Cd2TiSe2S2 (Fmm2)
functional: PET-OMat-S (machine-learned potential)
volume of the unit cell (28 atoms): 795.3 Å³

MnFeP4 (P2/m)
functional: r2SCAN
unit cell volume: 77.82 Å³
number of formula units Z: 1

Cu3(AsO4)2 (P-1)
functional: r2SCAN+U
unit cell volume: 153.3 Å³
number of formula units Z: 1

TiWO5 (I4mm)
functional: PBE
conventional cell volume (Z = 2): 247.4 Å³
volume per atom: 17.67 Å³

CaRhNiGe2 (I-4m2)
functional: PBEsol
unit cell volume (10 atoms): 167.8 Å³
volume per atom: 16.78 Å³

CsPt2Se3 (R-3m)
functional: PBEsol
unit cell volume (hexagonal axes): 1010 Å³
number of atoms in the cell: 36
volume per atom: 28.04 Å³

InAl3Sb2P2 (P3m1)
functional: r2SCAN
cell volume V: 208.9 Å³
number of formula units Z: 1

BaWC2 (Cmce)
functional: r2SCAN+rVV10
unit cell volume: 632.6 Å³
number of atoms in the cell: 32

KAlSiO4 (I-4)
functional: SevenNet-0+D3(BJ) (machine-learned potential)
unit cell volume: 215.2 Å³
number of formula units Z: 2
volume per atom: 15.37 Å³

Li2O (Pnma)
functional: r2SCAN
volume of the conventional unit cell (Z = 4): 90.72 Å³

In2AlSb3 (C2221)
functional: PBEsol
cell volume: 784.9 Å³
number of atoms in the cell: 24
volume per atom: 32.70 Å³

W2C (Pnma)
functional: GAM
cell volume: 146.0 Å³
number of formula units Z: 4

Ti2CuPdGa2 (P-6m2)
functional: PET-OMAD-S (machine-learned potential)
cell volume (Z = 1): 86.75 Å³
volume per atom: 14.46 Å³

MnSiO3 (R-3)
functional: rigid-ion Morse (force field)
unit cell volume (hexagonal axes): 295.4 Å³
number of formula units Z: 6
volume per atom: 9.845 Å³

CaZnAuAl (Cmc21)
functional: PET-OMat-S (machine-learned potential)
cell volume (Z = 4): 322.6 Å³

CsLaIr4Ge4 (P4/nmm)
functional: PBEsol
unit cell volume (Z = 2): 425.4 Å³